Within GGA-PBEsol, B2AsBi (P-4m2) is found to have a lowest optical phonon at the zone centre (negative if imaginary) of 126.3 cm⁻¹, a mean lattice thermal conductivity at 300 K of 141.5 W/(m K), a lattice thermal conductivity across the c axis at 300 K of 170.9 W/(m K), a lattice thermal conductivity along the c axis at 300 K of 82.89 W/(m K) and a mean lattice thermal conductivity at 300 K with a single isotope of each element of 145.6 W/(m K).
K2CdZnSb2 (Pmma) was studied in r²SCAN+rVV10, where its net magnetic moment equals 0.00 μB/atom.
Within PBE+D3(BJ), iodine at a substitutional site (ISe) in Se (P3_121) (sublattice concentration 1/27) is found to have a lattice constant a of 4.064 Å, a lattice constant c of 5.239 Å, a mean distance from the doped site to its 2 nearest neighbours of 2.818 Å and a change in volume per atom of 1.776 %.
Within r2SCAN meta-GGA, MnSiN2 (P4_12_12) is found to have a formation energy of -1.00 eV/atom.